Calculated properties

We ran HSE06, of the electrons alone, at long wavelengths on Zn4BeS5 in I-4m2 and found that its birefringence is 0.012 and its refractive index is 2.259.